tetragonal thallium indium ditelluride (#140) by r2SCAN+rVV10 -> cell volume 524.6 Å³, number of formula units Z 4, volume per atom 32.79 Å³